Formula  Space group  System  Functional  Remark  Defect formation energy at mid-gap [eV]
chalcopyrite MgSnP2  -  Sb substituting for Sn, in the growth that favours it most  r²SCAN with HSE06 band edges  -  1.01
CaFe2O4-type strontium yttrium oxide  -  native Y interstitial, in the growth that favours it most  r²SCAN with HSE06 band edges  further charges may be stable  1.90
Aurivillius-phase Bi2W2O9  Pbcn  Cl substituting for O, site 8d at 0.09 0.47 0.99, in the growth that favours it most  r²SCAN with HSE06 band edges  -  1.18
LiTlNd2Mo4O16  C2/c  O vacancy, site 8f at 0.23 0.16 0.87, in the growth that favours it most  r²SCAN with HSE06 band edges  -  0.76
Ag3AsSe4  Pmn21  Se vacancy, site 4b at 0.24 0.63 0.5, in the growth that favours it most  r²SCAN+rVV10 with HSE06 band edges  further charges may be stable; From another starting structure this defect rearranged the whole cell, so a lower form exists, its energies are upper limits, and its levels may be wrong  0.91
Ti2Ru3As2  R3m  Ge on As's site, site 3a at 0 0 0.25, in the growth that favours it most  r²SCAN with HSE06 band edges  -  0.07
Hg4BeSe5  I-4  Hg antisite on the Se site, site 8g at 0.08 0.82 0.79, in the growth that favours it most  r²SCAN+rVV10 with HSE06 band edges  -  0.42
CaSn(BO3)2  R-3  La on Ca's site, in the growth that favours it most  r²SCAN with HSE06 band edges  -  -0.22
ordered W0.5Mo0.5O3  Amm2  vacancy on the O sublattice, site 4e at 0.5 0.24 0.34, in the growth that favours it most  r²SCAN with HSE06 band edges  further charges may be stable  -0.55
TbErAg2Se4  Cmm2  Ag antisite on the Tb site, in the growth that favours it most  r²SCAN with HSE06 band edges  -  -0.19
In6MoO12  R-3  native O interstitial, in the growth that favours it most  r²SCAN with HSE06 band edges  -  2.72
BaCl2·H2O  Pnma  F substituting for O, in the growth that favours it most  r²SCAN with HSE06 band edges  -  2.00
Ag2SnTeS2  Imm2  F substituting for Te, in the growth that favours it most  r²SCAN+rVV10 with HSE06 band edges  -  1.28
MgZrN2  I41/amd  native N interstitial, in the growth that favours it most  r²SCAN with HSE06 band edges  further charges may be stable  4.20
BaGeTeO6  P312  Al substituting for Ge, in the growth that favours it most  r²SCAN with HSE06 band edges  further charges may be stable  0.49
beta-indium monoselenide  P63/mmc  F substituting for Se, in the growth that favours it most  r²SCAN+rVV10 with HSE06 band edges  further charges may be stable  1.07